Simulation summary

CaLa2InC in P4/mmm; DFT (r2SCAN); product of resistivity and electron mean free path along the least favourable axis: 17.2 ×10⁻¹⁶ Ω m²
La2Ir4PdGe3 in P-4m2; DFT (r2SCAN); product of resistivity and electron mean free path along the least favourable axis: 64.7 ×10⁻¹⁶ Ω m²
Pt5Cu6Zn in Immm; DFT (r2SCAN); product of resistivity and electron mean free path along the least favourable axis: 14.5 ×10⁻¹⁶ Ω m²
AgAu2Zn8 in Immm; DFT (r2SCAN); product of resistivity and electron mean free path along the least favourable axis: 13.7 ×10⁻¹⁶ Ω m²
HfRuGa2 in P21/m; DFT (r2SCAN); product of resistivity and electron mean free path along the least favourable axis: 30.7 ×10⁻¹⁶ Ω m²
Nb13Rh3 in Amm2; DFT (r2SCAN); product of resistivity and electron mean free path along the least favourable axis: 12.4 ×10⁻¹⁶ Ω m²
Pd5BiAs in P4/mmm; DFT (r2SCAN); product of resistivity and electron mean free path along the least favourable axis: 15.2 ×10⁻¹⁶ Ω m²
Ba4GaAl3 in Pmm2; DFT (r2SCAN); product of resistivity and electron mean free path along the least favourable axis: 57.9 ×10⁻¹⁶ Ω m²; spin polarization of the current: -26 %
Sc2Pd3Al in P-3m1; DFT (r2SCAN); product of resistivity and electron mean free path along the least favourable axis: 12.7 ×10⁻¹⁶ Ω m²
Ti4Nb2In3C3 in C2/c; DFT (r2SCAN); product of resistivity and electron mean free path along the least favourable axis: 38.3 ×10⁻¹⁶ Ω m²
Mg16IrAl12 in Cm; DFT (r2SCAN); product of resistivity and electron mean free path along the least favourable axis: 25.4 ×10⁻¹⁶ Ω m²
Zr2Ni4AlSb in P-3m1; DFT (r2SCAN); product of resistivity and electron mean free path along the least favourable axis: 34.3 ×10⁻¹⁶ Ω m²
MnSnS3 in Pnma; r2SCAN+rVV10; product of resistivity and electron mean free path along the least favourable axis: 106 ×10⁻¹⁶ Ω m²; spin polarization of the current: 84 %
ScCo5Zn7 in Imm2; DFT (r2SCAN); product of resistivity and electron mean free path along the least favourable axis: 21.7 ×10⁻¹⁶ Ω m²; spin polarization of the current: 76 %
Cu5AgAu4 in Pmmm; DFT (r2SCAN); product of resistivity and electron mean free path along the least favourable axis: 9.63 ×10⁻¹⁶ Ω m²
Pd2InTe in P21/c; DFT (r2SCAN); product of resistivity and electron mean free path along the least favourable axis: 39.7 ×10⁻¹⁶ Ω m²
Y4Nb2Al3C3 in C2/c; DFT (r2SCAN); product of resistivity and electron mean free path along the least favourable axis: 79.9 ×10⁻¹⁶ Ω m²
Y3Zn3Ga2 in Cmcm; DFT (r2SCAN); product of resistivity and electron mean free path along the least favourable axis: 44.1 ×10⁻¹⁶ Ω m²
Cu2AgZn in Pmmn; DFT (r2SCAN); product of resistivity and electron mean free path along the least favourable axis: 9.84 ×10⁻¹⁶ Ω m²
Y2Au4Al3 in Cmce; DFT (r2SCAN); product of resistivity and electron mean free path along the least favourable axis: 47.1 ×10⁻¹⁶ Ω m²
Zr5NiSn3 in P63/mcm; DFT (r2SCAN); product of resistivity and electron mean free path along the least favourable axis: 31.5 ×10⁻¹⁶ Ω m²
FeTaSe4 in P2/m; r2SCAN+rVV10; product of resistivity and electron mean free path along the least favourable axis: 278 ×10⁻¹⁶ Ω m²
AuCd3 in P63cm; DFT (r2SCAN); product of resistivity and electron mean free path along the least favourable axis: 20.0 ×10⁻¹⁶ Ω m²
Y2Ru5B4 in Fmmm; DFT (r2SCAN); product of resistivity and electron mean free path along the least favourable axis: 18.8 ×10⁻¹⁶ Ω m²